1. TiRhAs (space group Pnma, no. 62): DFT (r2SCAN) mean absorption cross section per unit volume of a small sphere in water at wavelengths from 400 to 700 nm 12.5 μm² per μm³
2. CaAs3 (space group C2/m): DFT (r2SCAN) mean absorption cross section per unit volume of a small sphere in water at wavelengths from 400 to 700 nm 6.8 μm² per μm³